Calculated properties

Calculations on CdMn2UO6 [R3] with r2SCAN+U yield a density of 7.06 g/cm³ and an energy above competing phases of 33 meV/atom. With r2SCAN, we obtain for Ca2 S5 Te1 Zn4 [No. 143] a density of 3.570 g/cm³, a mean distance to the nearest neighbour of 2.418 Å, a lattice constant a of 7.215 Å, a lattice constant c of 6.495 Å and a mean distance from the Ca site to its first shell of neighbours of 2.664 Å. With r2SCAN+U, we obtain for Cu2 Gd2 O10 Sm2 Ti1 [No. 14] a density of 7.52 g/cm³ and an energy above competing phases of 20 meV/atom. With r2SCAN, we obtain for As2 Fe4 Lu1 [No. 136] a density of 8.76 g/cm³, an energy above competing phases of 114 meV/atom, a cohesive energy of 4.51 eV/atom and a states at Fermi level of 0.44 per eV per atom. Calculations on Mg1 N4 Sc2 Si1 [No. 121] with r2SCAN yield a density of 3.264 g/cm³, a mean distance to the nearest neighbour of 1.899 Å, a lattice constant a of 4.743 Å, a lattice constant c of 8.969 Å and a mean distance from the Sc site to its 4 nearest neighbours of 2.090 Å. With r2SCAN, we obtain for Hf4 O1 [No. 221] a density of 13.37 g/cm³, a mean distance to the nearest neighbour of 2.432 Å, a lattice constant a of 4.492 Å and a mean distance from the O site to its 6 nearest neighbours of 2.246 Å. Calculations on Ba1 Co2 Si2 [No. 139] with PBEsol yield a density of 5.761 g/cm³, a mean distance to the nearest neighbour of 2.447 Å, a lattice constant a of 3.880 Å, a lattice constant c of 11.92 Å and a mean distance from the Si site to its 4 nearest neighbours of 2.227 Å. With r2SCAN, we obtain for antiperovskite Ca3GeN (without spin polarization) a density of 3.12 g/cm³, a cohesive energy of 3.85 eV/atom and a states at Fermi level of 0.819 per eV per atom. Calculations on O1 Sb2 Se2 [No. 36] with r2SCAN yield a density of 5.79 g/cm³. Calculations on Cr1 Mo1 N2 [No. 2] with r2SCAN yield a density of 7.71 g/cm³, an energy above competing phases of 53 meV/atom and a cohesive energy of 5.32 eV/atom. With PBEsol, we obtain for Au1 Pd5 Sn2 [No. 123] a density of 12.51 g/cm³, an energy above competing phases of 15 meV/atom and a states at Fermi level of 0.34 per eV per atom. With r2SCAN, we obtain for germanium disulphide [No. 122] a density of 3.13 g/cm³, an energy above competing phases of 7 meV/atom and a cohesive energy of 3.66 eV/atom. When GeS2 (orthorhombic, Fdd2) is measured, the density is 3.01 g/cm³ (298 K). When GeS2 (phase not stated) is measured, the cohesive energy is 3.63 eV per atom (heats of formation). With r2SCAN+rVV10, we obtain for Ba1 Ge1 S3 [No. 14] a density of 3.84 g/cm³, an energy above competing phases of -5 meV/atom and a cohesive energy of 4.45 eV/atom. In experiments on Ba1 Ge1 S3 (orthorhombic), the density is 3.8 g/cm³. With r2SCAN+rVV10, we obtain for Er1 Te2 Tl1 [No. 166] a density of 7.78 g/cm³ and an energy above competing phases of -51 meV/atom. Experiment gives Er1 Te2 Tl1 (R-3m) a density of 7.58 g/cm³ (α-NaFeO2 type, X-ray density). With r2SCAN+D4, we obtain for Te2 Y1 [No. 164] a density of 5.43 g/cm³ and a states at Fermi level of 0.853 per eV per atom. Calculations on C5 Mo2 W2 Zr1 [No. 156] with r2SCAN yield a density of 10.86 g/cm³, a mean distance to the nearest neighbour of 2.197 Å, a lattice constant a of 2.962 Å, a lattice constant c of 14.31 Å and a mean distance from the Zr site to its 6 nearest neighbours of 2.354 Å.